Calculated properties

formula, space group, functional, main peak of electron energy loss by TDDFT [eV]
CaCoRuO5, P-1, time-dependent r²SCAN, 35.7